Cu3Au-type Cu3Pt, +2% strain applied along the [110] axis
functional: r2SCAN meta-GGA
mean density of states in a window of roughly ±0.2 eV centred on EF: 0.439 states/eV per atom
avg. Fermi velocity vF: 6.043 10⁵ m/s
energy relative to the unstrained structure: 2.491 meV atom⁻¹
uniaxial stress (+ tensile, − compressive): 3.077 GPa